CsYCuCl5 [C2/c, no. 15] / r²SCAN+rVV10 / unit cell volume (32 atoms) 951.4 Å³
ordered Hf1.5Ti2.5Zn [Amm2, no. 38] / DFT-PBEsol / unit-cell volume 349.3 Å³ / number of atoms in the cell 20 / volume per atom 17.47 Å³
Ag2CdCl4 [Fd-3m] / r²SCAN+rVV10 / unit cell volume (56 atoms) 1369 Å³ / volume per atom 24.45 Å³
K5LiAs2 [R-3m, no. 166] / DFT-HSE06 / unit cell volume (hexagonal axes) 786.2 Å³ / number of formula units Z 3
Cs3AuBr2 [I4/mmm] / PET-MAD-S 1.6+D3(BJ) (machine-learned potential) / conventional cell volume (Z = 2) 560.7 Å³
CuAlSeS [I2_12_12_1, no. 24] / DFT-HSE06 / cell volume 323.8 Å³ / number of formula units Z 4
ScSbO3 [Pmmn] / DFT-r2SCAN / unit-cell volume 131.6 Å³ / number of atoms in the cell 10 / volume per atom 13.16 Å³
Zn2GeHfO6 [R3, no. 146] / MACE-MPA-0+D3(BJ) (machine-learned potential) / volume of the unit cell (hexagonal axes) 325.7 Å³ / number of formula units Z 3
CaTa2O6 [C2/m, no. 12] / DFT-PBEsol / unit cell volume (Z = 2) 245.9 Å³
BiNbO4 [P2/c, no. 13] / MACE-MPA-0+D3(BJ) (machine-learned potential) / unit cell volume 159.8 Å³ / number of atoms in the cell 12
IrGe [Pnma, no. 62] / DFT-r2SCAN / unit cell volume (Z = 4) 125.8 Å³
K4Cu3NiF12 [Im-3m, no. 229] / PBE+U / volume of the conventional unit cell 544.0 Å³ / number of atoms in the cell 40
La4Y2SbP3 [Amm2, no. 38] / DFT-r2SCAN / unit cell volume 544.5 Å³ / number of formula units Z 2
Rb6H4IBr [C2/m, no. 12] / r²SCAN+rVV10 / unit cell volume 774.1 Å³ / number of formula units Z 2
CrIrSi2 [Pna21] / DFT-r2SCAN / cell volume (32 atoms) 437.1 Å³
CuAu-ordered AlGaN2 / TPSS / conventional cell volume 44.27 Å³ / number of formula units Z 1
MoPtNi2 [Pmm2, no. 25] / DFT-PBEsol / conventional cell volume (4 atoms) 50.83 Å³
Mn2RuGa [F-43m] / DFT-r2SCAN / volume of the unit cell 221.9 Å³ / number of atoms in the cell 16
CaSnN2 [R-3m, no. 166] / DFT-r2SCAN / unit cell volume (hexagonal axes) 156.7 Å³ / number of atoms in the cell 12
T′-Sm2CuO4 [I4/mmm, no. 139] / DFT-PBEsol / unit cell volume (14 atoms) 175.9 Å³ / volume per atom 12.57 Å³
Ag2ZnGeSe2Te2 [C2, no. 5] / DFT-r2SCAN / cell volume V (16 atoms) 441.2 Å³
AlSe [I4/mmm, no. 139] / PET-OMat-S (machine-learned potential) / cell volume (Z = 4) 163.1 Å³ / volume per atom 20.39 Å³
YbGaO3 [Pnma] / DFT-PBEsol / cell volume V (20 atoms) 215.3 Å³
Li2Zr3N4 [R-3m, no. 166] / DFT-r2SCAN / unit cell volume (hexagonal axes, 27 atoms) 296.2 Å³ / volume per atom 10.97 Å³